Computed values

## schiavinatoite (NbBO4)
first-order quasi-harmonic phonons in HSE06 (with r²SCAN's k-mesh correction) results
max. CLTE in any direction (300 K, HSE06): 3.6 ppm/°C

## (01-14)-oriented Hf2Zr6N surface (P-3m1)
DFT-r2SCAN results
work function Φ: 3.80 eV

## NaSmTe2 (R-3m), valence-band holes
r²SCAN+SOC results
remark: The undoped crystal's own electrons and holes change the coefficient by 10 μV/K or more up to 10¹⁸ per cm³ at 900 K, and the second set's often at heavier doping and lower temperature too. Those values hang on the gap, and on giving electrons and holes the same relaxation time. r2SCAN usually makes a gap too narrow. In the DFT code and without spin-orbit coupling, HSE06 gives these bands a gap of 1.72 eV
Seebeck coefficient S at T = 600 K and doping concentration 1e+18 cm⁻³: 551 μV/K
Seebeck coefficient S at T = 600 K and doping concentration 1e+19 cm⁻³: 357 μV/K
Seebeck coefficient S at T = 600 K and doping concentration 1e+20 cm⁻³: 187 μV/K
Seebeck coefficient S at T = 600 K and doping concentration 1e+21 cm⁻³: 54 μV/K

## Ba2Mn2O5 (Pbam)
r²SCAN+U and HSE06 results
static dielectric constant ε0: 16.2

## BiGaCrO6 (P42nm)
DFT-r2SCAN results
n-type DOS effective mass: 8.8 m_0
effective DOS Nc (T = 300 K): 6.5e+20 cm⁻³
gap to the next-higher conduction band in the same spin channel: 0.00 eV
mh*: 9.5 m_0
hole density-of-states effective mass: 14 m_0
valence band effective density of states Nv at 300 K: 1.3e+21 cm⁻³

## MgZn2Se3 (Cc), Zn_i center, optimal growth conditions for forming the defect
r²SCAN with HSE06 band edges results
remark: further charges may be stable
defect formation energy of the +2 charge state for EF at the valence band edge: -1.35 eV
defect formation energy of the +1 charge state for EF at the valence band edge: 0.89 eV
defect formation energy of the 0 charge state for EF at the valence band edge: 2.79 eV

## Sc2TiN3 (I4/mmm), P_N center (next to 5 Sc and 1 Ti), substituted fraction x = 1/15
SCAN+rVV10 results
energy of substitution: 4.22 eV

## C6H8Be2F6N4 (C2/c)
r²SCAN+rVV10 results
calculated minimum direct energy gap: 4.21 eV

## Y4Ir3Ag (R-3m)
DFT-r2SCAN results
optical reflectivity R at 450 nm: 35 %
optical reflectivity R at 550 nm: 51 %
optical reflectivity R at 633 nm: 58 %
optical reflectivity R at 650 nm: 59 %

## Mn2AlGa (P4/mmm)
DFT-PBEsol results
crystallographic density Dx: 6.949 g/cm^3
average distance from each atom to its closest neighbor: 2.523 Å
lattice parameter along the a axis: 4.191 Å
lattice parameter c: 2.811 Å
average distance from the Ga site to its 8 nearest neighbors: 2.523 Å

## β-Ba2TiO4(001) covered by fcc Pt(111)
r²SCAN+rVV10 results
remark: this method failed a lab check: work of separation
ideal work of separation (W_sep): 0.877 J m-2

## Sc2Ir5GaB2 (P4/mbm)
DFT-r2SCAN results
optical reflectivity R at 450 nm: 48 %
optical reflectivity R at 550 nm: 49 %
optical reflectivity R at 633 nm: 49 %
optical reflectivity R at 650 nm: 49 %